DFT results

According to PET-MAD-S 1.6 (machine-learned potential), trigonal Ge3S2Te in P-3m1 has a unit cell volume (6 atoms) of 132.7 Å³. At the r2SCAN meta-GGA level, hexagonal Zr2BeSiTe in P-6m2 shows a unit cell volume (Z = 1) of 91.80 Å³.